Computed values

Crystal & Symmetry & Method & Result \\
\hline
rhodium palladium oxide RhPdO$_{2}$ & R$\bar{3}$m & mBEEF & average DOS within approximately ±0.4 eV of the Fermi level 0.158 states/eV per atom \\
Ba$_{2}$Au$_{12}$Ga$_{7}$ intermetallic & P$\bar{3}$ & DFT (r2SCAN) & PDOS(E$_{F}$) of barium 5d orbitals per eV per atom of Ba 0.57; PDOS(E$_{F}$) of gold 5d orbitals per eV per atom of Au 0.11; PDOS(E$_{F}$) of gallium 4s orbitals per eV per atom of Ga 0.11; PDOS(E$_{F}$) of gallium 4p orbitals per eV per atom of Ga 0.58 \\